DFT results

* CuCaO2 (P4/mmm), 600 K: DFT (r2SCAN) lattice thermal conductivity (a) 5.5 W/(m K), lattice thermal conductivity (b) 5.5 W/(m K), lattice thermal conductivity (c) 3.5 W/(m K)